- NbZr4N4 (I4/m): r2SCAN meta-GGA magnitude of CQ(Nb) 4.99 MHz, highest NQR transition frequency for Nb 0.832 MHz, principal EFG component Vzz at the N site -0.22 ×10²¹ V/m², N-site field-gradient asymmetry parameter 0.79, magnitude of CQ(N) 0.107 MHz, highest NQR transition frequency for N 0.102 MHz
- LaO(NO3) (Pmmn): r2SCAN meta-GGA magnitude of CQ(N) 0.304 MHz, highest NQR transition frequency for N 0.272 MHz
- Rb2KAgCl4 (Cmcm): r2SCAN+rVV10 magnitude of CQ(K) 1.39 MHz, highest NQR transition frequency for K 0.700 MHz, principal EFG component Vzz at the Ag site -2.52 ×10²¹ V/m², Ag-site field-gradient asymmetry parameter 0.40
- GaCoSe3 (Pnma): r2SCAN meta-GGA magnitude of CQ(Ga) 2.52 MHz, highest NQR transition frequency for Ga 1.45 MHz
- WVBaO6 (C2): r2SCAN+U magnitude of CQ(V) 7.98 MHz, highest NQR transition frequency for V 1.71 MHz, principal EFG component Vzz at the W site -21.5 ×10²¹ V/m², W-site field-gradient asymmetry parameter 0.18
- TiH2Se2 (C2/m): r2SCAN+rVV10 magnitude of CQ(H) 0.223 MHz, highest NQR transition frequency for H 0.167 MHz, principal EFG component Vzz at the Se site -5.35 ×10²¹ V/m², Se-site field-gradient asymmetry parameter 0.01
- GaSr2GeN (P2_1/m): r2SCAN meta-GGA magnitude of CQ(Ge) 14.5 MHz, highest NQR transition frequency for Ge 2.32 MHz, principal EFG component Vzz at the N site -2.52 ×10²¹ V/m², N-site field-gradient asymmetry parameter 0.66, magnitude of CQ(N) 1.24 MHz, highest NQR transition frequency for N 1.14 MHz
- TiCeGe (I4/mmm): r2SCAN meta-GGA magnitude of CQ(Ge) 2.09 MHz, highest NQR transition frequency for Ge 0.348 MHz